[r2SCAN+rVV10] BiCs3 (Fm-3m): ρ_calc = 5.15 g/cm³, energy relative to competing phases = -108 meV/atom, cohesive energy = 1.76 eV atom⁻¹ [expt.: density 4.92 g/cm³ (β)]
[r2SCAN+rVV10] ZrTi2N3I3 (Pmm2), no spin: ρ_calc = 5.11 g/cm³, cohesive energy = 5.30 eV atom⁻¹
[r2SCAN+U] Ba8Mn13Pd3O40 (P2/m): ρ_calc = 5.79 g/cm³, energy relative to competing phases = 3 meV/atom
[DFT-r2SCAN] KGdF4 (P-6): ρ_calc = 5.38 g/cm³, energy relative to competing phases = 19 meV/atom, cohesive energy = 5.35 eV atom⁻¹
[DFT-r2SCAN] MgN6 (Ama2): ρ_calc = 1.29 g/cm³, energy relative to competing phases = 324 meV/atom
[DFT-PBE] TaB (Cmcm): ρ_calc = 14.02 g/cm³, energy relative to competing phases = -64 meV/atom, cohesive energy = 8.01 eV atom⁻¹, density of states at the Fermi level = 0.22 per eV per atom [expt.: density 14.2 g/cm³ (orthorhombic, 298 K)]
[r2SCAN+rVV10] AlNaCs2As2 (Ibam): ρ_calc = 4.23 g/cm³, energy relative to competing phases = -66 meV/atom, cohesive energy = 2.84 eV atom⁻¹
[r2SCAN+rVV10] Pd2KBr5 (Fdd2): ρ_calc = 4.61 g/cm³, cohesive energy = 2.91 eV atom⁻¹